DFT results

| crystal | space group | method | result |
|---|---|---|---|
| cubic Pb15SbSe16 | Im-3m, no. 229 | r²SCAN+rVV10 | unit cell volume (Z = 2) 1841 Å³ |
| monoclinic NaO2F2 | C2/m, no. 12 | PBEsol | unit cell volume 132.0 Å³; number of atoms in the cell 10 |